Computed values

Q: What does SCAN+rVV10 give for the (010) surface of V2TaNbO8 (Immm) (9.8 Å film) (remark: doubtful: it includes the strain energy of another functional's geometry)?
A: The specific surface energy is 1.3 J m⁻².

Task: estimate the HSE result for the (001) surface of In5As3Sb2 (C2/m) (13.1 Å film) (remark: doubtful: it includes the strain energy of another functional's geometry).
Answer: specific surface energy 0.3 J m⁻²

Task: estimate the r²SCAN result for the (110) surface plane of IrNiGe<sub>2</sub> (Pmc2<sub>1</sub>, No. 26) (9.1 Å thick).
Answer: specific surface energy 1.5 J m⁻²

Q: What does r²SCAN give for the (011) surface plane of SrAg<sub>2</sub>SnS<sub>4</sub> (I222, No. 23)?
A: The specific surface energy is 0.4 J m⁻².

Task: estimate the r²SCAN result for the (110) surface of Heusler ScPd2In (Fm-3m) (9.2 Å film).
Answer: specific surface energy 1.2 J m⁻²

Q: What does r2SCAN+rVV10 give for the (10-1) surface plane of Sr<sub>2</sub>P<sub>4</sub>O<sub>12</sub>·6H<sub>2</sub>O (P-1, No. 2)?
A: The specific surface energy is 0.4 J m⁻².

Task: estimate the BLYP result for the (11-20) surface plane of Zn<sub>5</sub>Se<sub>3</sub>Te<sub>2</sub> (R3m, No. 160) (8.2 Å thick) (remark: doubtful: it includes the strain energy of another functional's geometry).
Answer: specific surface energy 0.1 J m⁻²

Q: What does r2SCAN+rVV10 give for the (230) surface plane of Rb<sub>3</sub>VSe<sub>4</sub> (Pnma, No. 62) (remark: perhaps lowered by a distortion)?
A: The specific surface energy is 0.3 J m⁻².

Q: What does r²SCAN give for the (11-20) surface plane of Mg<sub>2</sub>Rh<sub>3</sub>Te (P-3m1, No. 164) (Mg<sub>2</sub>Rh<sub>3</sub>Te-terminated, with Mg<sub>2</sub>Rh<sub>3</sub>Te beneath)?
A: The specific surface energy is 0.9 J m⁻².

Task: estimate the DFT-LDA result for the (110) surface plane of Ba<sub>5</sub>Mg<sub>4</sub>Ga (P4/mmm, No. 123) (8.8 Å thick) (remark: doubtful: it includes the strain energy of another functional's geometry).
Answer: specific surface energy 0.5 J m⁻²

Q: What does r2SCAN+rVV10 give for the (011) surface of CaPtCu (Imma)?
A: The specific surface energy is 1.5 J m⁻².

Q: What does PET-OMAD-S (machine-learned potential) give for the (100) surface of KAuTe2 (P4/mbm) (12.1 Å film)?
A: The specific surface energy is 0.1 J m⁻².

Task: estimate the r²SCAN result for the (100) surface of cubic AgCu4Tm (#216).
Answer: specific surface energy 1.6 J m⁻²

Task: estimate the CHGNet 0.3.0 (machine-learned potential) result for the (001) surface plane of ScFe<sub>4</sub>As<sub>2</sub> (P4<sub>2</sub>/mnm, No. 136) (9.3 Å thick).
Answer: specific surface energy 0.9 J m⁻²

Task: estimate the r²SCAN result for the (001) surface of Gd8Sn3O8 (C2/m) (ending in half a plane of Sn over O).
Answer: specific surface energy 0.9 J m⁻²

Task: estimate the r2SCAN+rVV10 result for the (0001) surface of AlGe2Se (P-3m1).
Answer: specific surface energy 0.1 J m⁻²

Task: estimate the PET-MAD-S 1.6 (machine-learned potential) result for the (100) surface of SnSe3 (P21/m) (16.8 Å film).
Answer: specific surface energy 0.1 J m⁻²

Q: What does BEEF-vdW give for the (100) surface plane of CuAl2-type AgIn<sub>2</sub> (6.8 Å thick) (remark: doubtful: it includes the strain energy of another functional's geometry)?
A: The specific surface energy is 0.5 J m⁻².

Task: estimate the r2SCAN+U result for the (101) surface plane of SrV<sub>2</sub>O<sub>5</sub> (Pmmn, No. 59).
Answer: specific surface energy 0.8 J m⁻²

Q: What does r2SCAN+rVV10 give for the (114) surface plane of CsK<sub>8</sub>Br (I4/mmm, No. 139)?
A: The specific surface energy is 0.2 J m⁻².

Q: What does r²SCAN give for the (40-1) surface of Fe6Ga (C2/m)?
A: The specific surface energy is 2.3 J m⁻².

Task: estimate the r²SCAN result for the (10-10) surface of Sc8Se (P-62m) (ending in half a plane of Sc2Se over Sc).
Answer: specific surface energy 1.2 J m⁻²

Q: What does r²SCAN give for the (331) surface plane of ZrIr<sub>2</sub>Zn (Fm-3m, No. 225)?
A: The specific surface energy is 2.4 J m⁻².

Q: What does r²SCAN give for the (110) surface plane of Cs<sub>3</sub>GaO<sub>3</sub> (P2<sub>1</sub>/c, No. 14)?
A: The specific surface energy is 0.3 J m⁻².

Q: What does r²SCAN give for the (31-1) surface of Ag5InSn (C2/c)?
A: The specific surface energy is 0.7 J m⁻².

Q: What does r²SCAN give for the (001) surface plane of MgCoGa (P4/nmm, No. 129)?
A: The specific surface energy is 0.7 J m⁻².